## MoI3 (space group P6_3/mcm)
r²SCAN+U+rVV10 results
volume: 37.5 Å³/atom

## BaMn2Bi2 (space group I4/mmm), at 2 GPa
PBEsol results
volume: 26.1 Å³/atom